Simulation summary

C1 Ca2 Cl2 N2 (space group C2/m, #12) by N12 => enthalpy of formation -1.50 eV per atom
Mn1 Ru2 Ti1 (space group P4/mmm, #123) by r2SCAN+SOC => orbital moment μ_L of Ti for spins parallel to the c axis -0.004 Bohr magnetons, orbital contribution to the Ti magnetic moment with spins oriented along the a axis -0.004 Bohr magnetons
Ru2 Y3 Zn9 (space group Immm, #71) by r²SCAN => main component V_zz of the EFG tensor at Ru -2.04 ×10²¹ V/m², EFG asymmetry parameter η at the Ru site 0.12, magnitude of e²qQ/h at the Ru site 22.7 MHz, highest nuclear quadrupole resonance frequency of ruthenium 6.78 MHz
Bi2 Cu2 O2 S1 Te1 (space group P4mm, #99), holes by r2SCAN+SOC (remark: The undoped crystal's own electrons and holes change the coefficient by 10 μV/K or more up to 10²⁰ per cm³ at 300 K, up to 10²⁰ at 600 K and up to 10²¹ at 900 K, and the second set's often at heavier doping and lower temperature too. Those values hang on the gap, and on giving electrons and holes the same relaxation time. r2SCAN usually makes a gap too narrow. HSE06 gives these bands a gap of 0.27 eV) => S (900 K, doping 1e+19 cm⁻³) 11 μV K⁻¹, S (900 K, doping 1e+20 cm⁻³) 65 μV K⁻¹, S (900 K, doping 1e+21 cm⁻³) 134 μV K⁻¹
AlB2-type chromium diboride, shear strain of +1.5% between the [1-100] and [11-20] directions by MACE-MPA-0 (machine-learned potential) => lowest Γ-point phonon frequency excluding acoustic modes (imaginary reported as negative) 373.1 cm-1
Al5 Ca1 Ir2 (space group Immm, #71) by r²SCAN => absorption cross section per unit volume of a small sphere in water from 400 to 700 nm 20 μm²/μm³, absorption cross section per unit volume of a small sphere in water from 700 to 1350 nm 5.2 μm²/μm³
ST12 germanium by HSE06+BSE => 50th-percentile optical transition energy 2.471 eV
Ba2 Cu1 F14 Fe2 (space group P-1, #2) by r2SCAN+U => shortest Cu–F bond length 1.74 angstrom, shortest Fe–F bond length 1.74 angstrom, shortest Ba–F bond length 2.53 angstrom
Ag6 Se1 Te2 (space group C2/m, #12), free carriers (electrons) by HSE06+SOC => S (900 K, doping 1e+18 cm⁻³) -54 μV K⁻¹, S (900 K, doping 1e+19 cm⁻³) -90 μV K⁻¹, S (900 K, doping 1e+20 cm⁻³) -78 μV K⁻¹
Hf2VNi2Pd2As4 (space group Pm) by r²SCAN => worst-axis ρ_0λ 250 ×10⁻¹⁶ Ω m²
Sr3NBi (space group Pm-3m) by PBEsol => bulk elastic modulus 48 GPa
Cu2 In5 Sr1 (space group Immm, #71) by r²SCAN => average Bader charge of Sr 1.40 e, average Bader charge of Cu -0.50 e, average Bader charge of In -0.08 e